DFT results

When orthorhombic copper germanium selenide (space group Imm2) is calculated with DFT (PBEsol), the unit cell volume is 254.7 Å³ and the number of formula units Z is 2.
When AsCd2Ge2P3 (space group C2) is calculated with DFT (r2SCAN), the unit cell volume (16 atoms) is 369.9 Å³ and the volume per atom is 23.12 Å³.
When AlGaIn2Ni12 (space group I4/mmm) is calculated with SevenNet-l3i5 (machine-learned potential), the unit cell volume (32 atoms) is 389.7 Å³.
When BiP2SbSn2Zn2 (space group P1) is calculated with B1WC, the unit cell volume is 211.5 Å³ and the number of atoms in the cell is 8.
We ran PET-OMat-S+D3(BJ) (machine-learned potential) on Al2CdSeTe3 (space group P1) and found that its unit cell volume is 210.7 Å³ and its number of atoms in the cell is 7.
When AlCo2 (space group P-3m1) is calculated with DFT (r2SCAN), the unit cell volume is 68.76 Å³, the number of atoms in the cell is 6 and the volume per atom is 11.46 Å³.
We ran HISS on Au8CuMn3 (space group C2/m) and found that its unit cell volume is 407.7 Å³ and its number of formula units Z is 2.
When Ca2PbSn5 (space group Pmmm) is calculated with PET-OMat-S (machine-learned potential), the unit cell volume (Z = 1) is 222.1 Å³.
We ran PET-OMAD-S (machine-learned potential) on BiSTe (space group C2/m) and found that its unit cell volume (12 atoms) is 356.3 Å³.
When Ga2Ge6MnRu4 (space group I4_122) is calculated with DFT (r2SCAN), the unit cell volume (52 atoms) is 779.0 Å³.
We ran MACE-MPA-0 (machine-learned potential) on Ba2GaO6Sb (space group P4/mmm) and found that its unit cell volume (10 atoms) is 138.8 Å³.
When HfSiC2 (space group P3m1) is calculated with optB86b-vdW, the unit cell volume (8 atoms) is 105.1 Å³.
When ErGe3Mn (space group P6_3/mmc) is calculated with DFT (PBE), the unit cell volume (Z = 2) is 178.9 Å³.
We ran hybrid DFT (HSE06) on SrYAgSTe2 (space group Cmcm) and found that its unit cell volume is 669.8 Å³, its number of atoms in the cell is 24 and its volume per atom is 27.91 Å³.
We ran DFT (r2SCAN) on CuInSiO4 (space group Imma) and found that its unit cell volume (28 atoms) is 308.5 Å³ and its volume per atom is 11.02 Å³.
When CuSbS3 (space group C2/m) is calculated with BEEF-vdW, the unit cell volume (20 atoms) is 539.8 Å³.
We ran SCAN+rVV10 on IrN2 (space group Pnnm) and found that its unit cell volume (Z = 2) is 54.07 Å³.
When Ba2NiO6Sn (space group Fm-3m) is calculated with PBE+U, the unit cell volume (40 atoms) is 563.2 Å³.
We ran DFT (r2SCAN) on Cd4O5Sr (space group I4/m) and found that its unit cell volume (20 atoms) is 275.4 Å³.
When HfGeSi4N8 (space group Pm) is calculated with SevenNet-l3i5 (machine-learned potential), the unit cell volume is 167.7 Å³ and the number of formula units Z is 1.
When A15 trivanadium silicide (space group Pm-3n) is calculated with DFT (PBE), the unit cell volume (Z = 2) is 103.8 Å³.
When Si3Sn (space group I-42d) is calculated with PET-OMAD-S (machine-learned potential), the unit cell volume is 288.8 Å³ and the number of atoms in the cell is 16.
We ran rVV10 on Cl2IV (space group Cmcm) and found that its unit cell volume (16 atoms) is 446.8 Å³.
When CdS2Te2Zn3 (space group Cmm2) is calculated with DFT (r2SCAN), the unit cell volume is 404.4 Å³, the number of formula units Z is 2 and the volume per atom is 25.27 Å³.
We ran DFT (PBEsol) on CdPdRhZn (space group F-43m) and found that its unit cell volume is 237.3 Å³ and its number of formula units Z is 4.
When CaI4Tl2 (space group C2/m) is calculated with optB88-vdW (remark: doubtful: it relaxed to a cell whose proportions differ from the given one's by over 8%), the unit cell volume is 550.8 Å³ and the number of atoms in the cell is 14.
We ran r2SCANh on Ag23Br8CuS8 (space group Cm) and found that its unit cell volume is 1771 Å³ and its number of formula units Z is 2.
We ran DFT (r2SCAN) on NiRh2Zr3 (space group Cmmm) and found that its unit cell volume is 206.6 Å³, its number of formula units Z is 2 and its volume per atom is 17.22 Å³.
We ran HISS+SOC on CHf3N3W (space group Amm2) and found that its unit cell volume (16 atoms) is 180.7 Å³.
When pre-perovskite lead titanium oxide (space group I4/m) is calculated with DFT (r2SCAN), the unit cell volume (Z = 8) is 589.1 Å³.
When Ca3O4Zn (space group P-6m2) is calculated with DFT-LDA, the unit cell volume is 115.5 Å³ and the number of formula units Z is 1.
When Cs2TlAlCl6 (space group Fm-3m) is calculated with r2SCAN+rVV10, the unit cell volume (Z = 4) is 1212 Å³.